Simulation summary

r2SCAN+U+rVV10 predicts that double perovskite Ba2NiWO6 has a conventional cell volume of 522.8 Å³ and a number of formula units Z of 4. DFT (PBEsol) predicts that Ta5NbC6 in C2/m has a unit cell volume of 263.2 Å³ and a number of formula units Z of 2. r2SCAN+rVV10 gives Tl2Cd3Te4 in P4_2/nnm a unit cell volume of 594.5 Å³, a number of atoms in the cell of 18 and a volume per atom of 33.03 Å³. r2SCAN+rVV10 gives Y2ZrNiCu2Al3 in Amm2 a volume of the conventional unit cell (18 atoms) of 319.5 Å³ and a volume per atom of 17.75 Å³. r2SCAN+U gives Ag2Mn3Cl8 in R-3m a volume of the unit cell (hexagonal axes, 39 atoms) of 920.8 Å³. r2SCAN+rVV10 predicts that Bi2Sc4Se9 in C2/m has a volume of the unit cell (30 atoms) of 792.3 Å³ and a volume per atom of 26.41 Å³. PET-OMAD-S (machine-learned potential) predicts that NiPt3Al4 in Im-3m has a unit cell volume of 220.5 Å³, a number of atoms in the cell of 16 and a volume per atom of 13.78 Å³. r2SCAN+rVV10 gives Cs2AuScBr6 in I4/mmm a unit cell volume of 667.0 Å³ and a number of formula units Z of 2. r2SCAN+rVV10 gives NiAg3O6 in Cmmm a conventional cell volume of 244.4 Å³, a number of atoms in the cell of 20 and a volume per atom of 12.22 Å³. r2SCAN meta-GGA gives K2IrCl2Br4 in C2/m a conventional cell volume (Z = 2) of 521.6 Å³. r2SCAN meta-GGA predicts that SrRhAl4 in P4/nbm has a cell volume V of 271.9 Å³, a number of atoms in the cell of 12 and a volume per atom of 22.66 Å³. r2SCAN meta-GGA predicts that In4NAs2Sb in Pmm2 has a conventional cell volume of 208.9 Å³ and a number of formula units Z of 1. r2SCAN+rVV10 gives B2 LaMg in Pm-3m a cell volume V (2 atoms) of 62.16 Å³. rVV10 gives Ga2Ge2TeS in P2/m a unit-cell volume of 315.4 Å³ and a number of formula units Z of 2. r2SCAN meta-GGA predicts that K4H4TeS3 in P1 has a unit-cell volume of 282.0 Å³ and a number of formula units Z of 1. TM predicts that CdZr2Mo in P4/mmm has a unit cell volume (4 atoms) of 79.87 Å³. r2SCAN meta-GGA predicts that LaPbSn2 in P4/mmm has a unit cell volume of 114.4 Å³ and a number of atoms in the cell of 4. PET-OMat-S (machine-learned potential) gives Ta3Nb4Ru6 in R-3m a cell volume V (hexagonal axes) of 641.4 Å³ and a number of atoms in the cell of 39. PBE0 gives Pb3Zn4S7 in Cm a conventional cell volume of 707.4 Å³ and a number of formula units Z of 2. r2SCAN+U predicts that K4V7SbO20 in Pm has a conventional cell volume (32 atoms) of 470.1 Å³ and a volume per atom of 14.69 Å³. HSE06 hybrid DFT predicts that Cu3Si in I4/mmm has a unit cell volume (8 atoms) of 95.81 Å³. r2SCAN meta-GGA gives CsTi2As2O in I4/mcm a volume of the unit cell of 539.5 Å³ and a number of atoms in the cell of 24. DFT (PBEsol) gives In2GaAl2P2As3 in Pm a cell volume of 476.0 Å³ and a number of atoms in the cell of 20. r2SCAN meta-GGA gives CaNi5N4 in P4/mmm a unit cell volume of 117.2 Å³, a number of atoms in the cell of 10 and a volume per atom of 11.72 Å³.